Task: estimate the DFT (r2SCAN) result for YbB₂O₄ (Pbcn).
Answer: ε′(633 nm) 2.4 and absorptive part ε2 of the complex permittivity for 633 nm light 1.7

Task: estimate the DFT (r2SCAN) result for MgAg5Sb (P4/mmm).
Answer: ρλ along the worst axis 11.6 ×10⁻¹⁶ Ω m²